First-principles data

| crystal | symmetry | theory | result |
|---|---|---|---|
| intermetallic Sc3Co2Al | P4/mmm, #123 | r2SCAN | quadrupole coupling size (Al) 3.48 MHz; highest NQR line (Al) 1.05 MHz |
| cesium potassium technetium oxide (Cs3K2TcO6) | C2/m, #12 | r2SCAN | quadrupole coupling size (Tc) 7.00 MHz; highest NQR line (Tc) 1.16 MHz |
| intermetallic TaNiRuPd | Pmmm, #47 | r2SCAN | quadrupole coupling size (Ni) 7.62 MHz; highest NQR line (Ni) 3.83 MHz; field gradient Vzz (Ru) -6.66 ×10²¹ V/m²; field gradient's asymmetry (Ru) 0.30; quadrupole coupling size (Ru) 74.1 MHz; highest NQR line (Ru) 21.8 MHz |
| chromium manganese carbide (Cr2MnC2) | Cmcm, #63 | r2SCAN | quadrupole coupling size (Mn) 10.6 MHz; highest NQR line (Mn) 3.16 MHz |
| Th2RuPt3Si4 | P-4m2 | r2SCAN | quadrupole coupling size (Ru) 145 MHz; highest NQR line (Ru) 43.4 MHz |
| ordered Rb0.5K0.5PbSb | P3m1, #156 | r²SCAN+rVV10 | quadrupole coupling size (K) 0.544 MHz; highest NQR line (K) 0.272 MHz |
| intermetallic LaTiPd6 | P4/mmm, #123 | r2SCAN | quadrupole coupling size (Ti) 6.15 MHz; highest NQR line (Ti) 1.32 MHz |
| cesium silver copper bromide (Cs2AgCuBr4) | Fddd, #70 | r²SCAN+rVV10 | quadrupole coupling size (Br) 100 MHz; highest NQR line (Br) 57.5 MHz |